DFT results

Q: What does AMSET without the carriers' screening of phonons (r²SCAN's bands fitted to HSE06's, with spin-orbit coupling) give for Mg3In2Se6 in R-3m (temperature: 900, bands: hse06, carriers: electrons, doping: 19)?
A: The S (AMSET, ne = 10¹⁹ cm⁻³, T = 900 K) is -219 μV/K, the peak n-type thermoelectric power factor S²σ at 900 K from AMSET is 2.5 μW/(cm K²), the (S²σ)_max along the best-performing axis (n-type, T = 900 K, AMSET) is 3.6 μW/(cm K²), the n-type power factor anisotropy at 900 K (AMSET, best-axis peak over worst-axis value at the same doping) is 11.8 and the maximum n-type thermoelectric figure of merit at 900 K for an assumed κL is 0.19.